We ran r²SCAN on YW3B4 (yttrium tungsten boride) [Pmm2, no. 25] (remark: metallic, and in good metals electrons carry most of the heat) and found that its bulk-to-shear modulus ratio is 1.47, its longitudinal sound velocity vL is 6.05 km s⁻¹, its transverse wave speed cT is 3.61 km s⁻¹, its Debye velocity is 4.00 km s⁻¹, its ΘD is 523 K and its glass limit of κ_lat is 1.4 W/(m K).